Computed values

Q: What does SevenNet-l3i5+D3(BJ) (machine-learned potential) give for K3NaTa2Nb2O12 [P-4m2]?
A: The unit cell volume is 258.9 Å³, the number of atoms in the cell is 20 and the volume per atom is 12.95 Å³.

Task: estimate the r2SCAN meta-GGA result for CrFeH [Pmma, No. 51].
Answer: unit-cell volume (6 atoms) 46.11 Å³